Task: estimate the r²SCAN result for Mg3Hf5N8 [R-3m, No. 166].
Answer: lowest plasma energy E_p over electric-field directions 4.70 eV, principal plasma energy ratio ħω_p,mid/ħω_p,max 1, integrated solar absorptance A_sol of an optically flat surface 52 %, visible light transmittance of a film 10 nm thick 93 %, −ε′/ε″ (633 nm) 0.00 and reflectance (633 nm) 12 %

Q: What does r2SCAN + spin-orbit coupling give for CaH4P2O8 [P-1, No. 2]?
A: The hole-band spin splitting is 0.00 meV, the spin-splitting coefficient α_VB is 0.00 eV Å, the spin-splitting energy ΔE (CB) is 0.00 meV and the k-linear conduction-band spin-splitting coefficient is 0.00 eV Å.

Q: What does HSE give for Tl3PuCl6 [P21/c, No. 14]?
A: The theoretical band gap is 3.52 eV.

Q: What does r2SCAN+rVV10 give for LiScIn2Br6 [P21/c, No. 14]?
A: The mean atomic volume is 28.6 Å3/atom.

Task: estimate the PBEsol+DMFT result for Co2PtPd [Pmmm, No. 47].
Answer: largest lasting magnetic moment of any d shell in the paramagnetic regime 1.554 Bohr magnetons, largest instantaneous d-electron local moment 1.883 Bohr magnetons and m*/m_band 4.251

Task: estimate the DFT-LDA result for MgAu2Al [P63/mmc, No. 194].
Answer: E_f -0.57 eV/atom

Q: What does r2SCAN+rVV10 give for Mg2Si (110) deposited on ZnSiAs2 (110)?
A: The work of separation is 1.29 J m⁻², the d_min (film–substrate) is 2.44 angstrom and the interface dipole potential is -0.73 eV.

Task: estimate the HSE result for amorphous Si81Y19 oxynitride with 34% N (remark: a learned potential made the glass).
Answer: theoretical band gap (tail states included) 4.483 eV

Q: What does HSE06+D3 give for ErOI [P4/nmm, No. 129]?
A: The density is 7.85 g cm⁻³ and the formation energy with respect to competing phases is -142 meV/atom.

Q: What does r2SCAN+rVV10 give for Ba2HOBr [P3m1] (at 600 K)?
A: The heat-carrier mean free path (median) is 11 nm, the median group velocity of heat-carrying phonons is 1.6 km/s and the median lifetime of heat-carrying phonons is 6.1 ps.

Task: estimate the r2SCAN+rVV10 shifted to the HSE06 gap result for SrLaAuTe3 [Pnma].
Answer: theoretical blueshift of the absorption onset from the bandgap 0.35 eV, energy at which direct absorption first reaches 10 per micrometre 2.39 eV, absorption coefficient at 589 nm from direct transitions 4.2 per μm and ideal solar cell efficiency η (thickness L = 0.5 μm, direct absorption) 21.8 %

Task: estimate the r²SCAN result for CaAuZn4 [Cmcm, No. 63].
Answer: average Bader charge of Ca 1.39 e, average Bader charge of Au -1.11 e and average Bader charge of Zn -0.07 e